Computed values

When the Li-Ru-In compound LiRuIn2 (Fm-3m, #225) is calculated with PET-OMAD-S (machine-learned potential), the softest optical mode frequency at q = 0 (negative if unstable) is 145.6 1/cm, the average linear thermal expansion coefficient at room temperature is 12.94 ×10⁻⁶ K⁻¹, the Grüneisen γ(300 K) is 1.747, the molar heat capacity at constant pressure and 300 K is 94.32 J/(mol K) and the S at 298.15 K is 135.32 J/(mol K).